First-principles data

Crystal	Symmetry	Theory	Remark	Result
NiAs-type CrSe	P63/mmc	MACE-MPA-0 (machine-learned potential)	not the ground state	unit cell volume (Z = 2) 76.48 Å³
BaLa2O4	R-3m	r2SCAN+rVV10	-	cell volume V (hexagonal axes) 370.2 Å³; number of formula units Z 3
cubic PdP4F12	I-43m, #217	r2SCAN+rVV10	-	unit cell volume 523.6 Å³; number of formula units Z 2
tetragonal ordered Cs1.5Rb0.5PdH4	P-4, #81	DFT-PBEsol	-	volume of the unit cell (14 atoms) 317.1 Å³; volume per atom 22.65 Å³
hexagonal NbVSe4	P-6m2, #187	DFT (r2SCAN)	-	cell volume (Z = 1) 135.2 Å³; volume per atom 22.53 Å³
hexagonal ScP2	P6/mmm, #191	DFT-PBE	-	cell volume V (3 atoms) 50.62 Å³
orthorhombic BaPdSe	Cmcm, #63	GAM	-	unit cell volume (12 atoms) 335.9 Å³
tetragonal HfZrPdH2	I4mm, #107	DFT (r2SCAN)	-	conventional cell volume (10 atoms) 127.1 Å³
monoclinic SnPt3Se8	C2/m, #12	optB88-vdW	-	conventional cell volume (Z = 2) 559.3 Å³; volume per atom 23.30 Å³
orthorhombic AgGaNb2S5	Pca2_1, #29	r2SCAN+rVV10	-	unit cell volume 686.9 Å³; number of formula units Z 4
W2MoO9	P-3m1	DFT-PBEsol	-	conventional cell volume 164.9 Å³; number of formula units Z 1; volume per atom 13.74 Å³
Cd4ZnS5	I-4	PET-OMat-S (machine-learned potential)	-	cell volume (20 atoms) 496.6 Å³; volume per atom 24.83 Å³
rhombohedral ordered GaP0.5As0.5	R-3m, #166	DFT-PBEsol	-	unit-cell volume (hexagonal axes, 24 atoms) 517.6 Å³
hexagonal W3AlC2	P6_3/mmc, #194	PET-OMat-S (machine-learned potential)	-	volume of the unit cell (Z = 2) 150.1 Å³
Ta2B2N	P-6m2	DFT-PBEsol	-	conventional cell volume 48.50 Å³; number of formula units Z 1
tetragonal GdAu6Si2	P4/mmm, #123	DFT-PBE	-	unit-cell volume (9 atoms) 166.9 Å³